Simulation summary

HSE06 hybrid DFT run on Au2Cu3 intermetallic (I4/mmm, No. 139), at a pressure of 3 GPa finished: volume = 13.9 Å³/atom